{"compound": "Bi2Ca3Sb", "space_group": "P63/mcm", "method": "r²SCAN+rVV10", "permittivity at 633 nm (ε1)": 3.4, "permittivity at 633 nm (ε2)": 0.76}
{"compound": "PdRhNi", "space_group": "I4mm", "method": "r²SCAN", "permittivity at 633 nm (ε1)": -20, "permittivity at 633 nm (ε2)": 25}
{"compound": "Hf4KCN4", "space_group": "R-3m", "method": "r²SCAN", "permittivity at 633 nm (ε1)": 1.6, "permittivity at 633 nm (ε2)": 5.0}
{"compound": "Zr5Sc4", "space_group": "I4/mmm", "method": "r²SCAN", "permittivity at 633 nm (ε1)": -5.0, "permittivity at 633 nm (ε2)": 14}
{"compound": "GaIn2Au", "space_group": "R3m", "method": "r²SCAN", "permittivity at 633 nm (ε1)": -25, "permittivity at 633 nm (ε2)": 19}
{"compound": "Rh7Lu4Ge6", "space_group": "Im-3m", "method": "r²SCAN", "permittivity at 633 nm (ε1)": 9.5, "permittivity at 633 nm (ε2)": 30}
{"compound": "Sn2GaFe3", "space_group": "P6/mmm", "method": "r²SCAN", "permittivity at 633 nm (ε1)": 10, "permittivity at 633 nm (ε2)": 23}
{"compound": "MgCuSbSe3", "space_group": "P21/m", "method": "r²SCAN", "permittivity at 633 nm (ε1)": 17, "permittivity at 633 nm (ε2)": 3.9}